crystal; symmetry; system; method; remark; result; measured
PdSiTe4; Cmc21; -; r2SCAN+rVV10; -; "orbital-resolved DOS at EF for Pd 4d (eV⁻¹ per Pd atom) 0.24; orbital-resolved DOS at EF for Si 3p (eV⁻¹ per Si atom) 0.073; orbital-resolved DOS at EF for Te 5s (eV⁻¹ per Te atom) 0.016; orbital-resolved DOS at EF for Te 5p (eV⁻¹ per Te atom) 0.31"; -
Be1 K4 P2; R3̄m; Kᵢ, in the growth environment that most promotes this defect; r2SCAN+rVV10 with HSE06 band edges; -; defect formation energy at mid-gap -0.31 eV; -
Hf2 La2 O7; C2/m; -; HSE06 hybrid DFT; -; computed E_gap 5.63 eV; Hf2 La2 O7 (pyrochlore, Fd-3m): optical gap = 5.55 eV (film, indirect, annealed at 950 C, transmittance Tauc plot)
Mn6 Ru1 Sn1; P4/m; -; r2SCAN meta-GGA; -; "formation energy with respect to competing phases 27 meV atom⁻¹; total DOS at the Fermi energy 0.70 per eV per atom"; -
Ga1 H5 K2; P4/mmm; -; BLYP; -; average electron effective mass 0.42 m_e; -
La1 N4 Ni1 Zr2; Cmcm; -; r2SCAN meta-GGA; -; "average volume of lanthanum atoms by Bader partitioning 17.9 Å3; average volume of nickel atoms by Bader partitioning 9.9 Å3; average volume of zirconium atoms by Bader partitioning 11.0 Å3; average volume of nitrogen atoms by Bader partitioning 13.1 Å3"; -
Li2ZnCl4; P-42m; -; r2SCAN meta-GGA; -; enthalpy of formation -1.77 eV/atom; -
As4 Ga2 Sr3; C2/c; 600 K; r2SCAN+rVV10; -; "cubic-to-harmonic force ratio in percent at classical thermal displacements 27; four-phonon scattering as a percentage of all scattering of heat-carrying phonons 14; coherence contribution to lattice thermal conductivity in percent 25"; -
Ga1 Se4 Te4 W4; F4̄3m; -; MS1; -; mean atomic volume 23.2 Å³/atom; -
antifluorite Ir₂P(100) with a hexagonal LaCu₂(101̄1) overlayer; -; -; r2SCAN+rVV10; -; "ideal work of separation 3.98 J/m^2; shortest nearest-neighbor distance across the interface 2.45 Å; contact potential difference (CPD) -2.22 eV"; -
Bi1 Sc5 Se4; Immm; -; r2SCAN meta-GGA; metallic, and in good metals electrons carry most of the heat; "Pugh's ratio B/G 1.88; longitudinal speed of sound 4.91 km/s; speed of sound (transverse waves) 2.74 km/s; mean sound velocity vm 3.05 km/s; Debye characteristic temperature 325 K; lower limit of lattice thermal conductivity 0.74 W m⁻¹ K⁻¹"; -
Ni₄₄Pt₃₁P₂₅ glass; -; -; r2SCAN meta-GGA; a learned potential made the glass; "harmonic cV at 100 K 0.156 J g⁻¹ K⁻¹; harmonic cV at 150 K 0.198 J g⁻¹ K⁻¹; harmonic cV at 200 K 0.221 J g⁻¹ K⁻¹; harmonic cV at 250 K 0.235 J g⁻¹ K⁻¹; harmonic cV at 300 K 0.243 J g⁻¹ K⁻¹; harmonic cV at 400 K 0.252 J g⁻¹ K⁻¹"; -